{"formula": "ordered CuTe0.5S1.5(110) surface", "sg": "Cc", "case": "outermost layer Te, subsurface S and Cu, from the bulk band edges", "xc": "HSE", "surface electron affinity (EA) [eV]": 4.0}
{"formula": "K2ZnPbO4", "sg": "P2/m", "case": "lattice fixed to that of K2CdPbO4", "xc": "HISS+SOC", "lowest optical-branch frequency at the BZ center (negative for an imaginary mode) [cm^-1]": 34.76}
{"formula": "ordered Mg0.2Cd0.8Te", "sg": "I-4m2", "case": "Cd interstitial", "xc": "r2SCAN+rVV10 with HSE06 band edges", "remark": "further charges may be stable", "double donor level (2+/+) above Ev [eV]": 1.44, "double donor level (2+/+) below Ec [eV]": 0.42, "donor level (+/0) above Ev [eV]": 1.61, "donor level (+/0) below Ec [eV]": 0.25}
{"formula": "TiPd6Tl", "sg": "P4/mmm", "xc": "r²SCAN", "number of electrons in occupied 3d states per Ti atom": 2.6, "DOS-weighted average of E − EF over occupied Ti 3d states [eV]": -2.55, "number of electrons in occupied 4d states per Pd atom": 9.3, "DOS-weighted average of E − EF over occupied Pd 4d states [eV]": -2.75, "number of electrons in occupied 6s states per Tl atom": 1.4, "DOS-weighted average of E − EF over occupied Tl 6s states [eV]": -6.74}
{"formula": "MnFe2Ni", "sg": "I4/mmm", "case": "(001)-plane biaxial strain: +2%, cell clamped out of plane", "xc": "GGA-PBEsol", "remark": "doubtful", "lowest optical-branch frequency at the BZ center (negative for an imaginary mode) [cm^-1]": 185.6}
{"formula": "CuFeNbO6", "sg": "P-1", "xc": "r2SCAN+U", "computed band gap Eg [eV]": 0.8}
{"formula": "Mg5CdO6", "sg": "C2/m", "case": "Li on Cd's site, in the growth that favours it most", "xc": "r2SCAN with HSE06 band edges", "remark": "further charges may be stable", "ΔEf(q = -1) with the Fermi energy at the VBM [eV]": 1.31}
{"formula": "Sr3(BO3)As", "sg": "P63/mmc", "xc": "r²SCAN", "averaged Sr self-IFC [N/m]": 96, "averaged B self-IFC [N/m]": 613, "averaged As self-IFC [N/m]": 66, "averaged O self-IFC [N/m]": 291}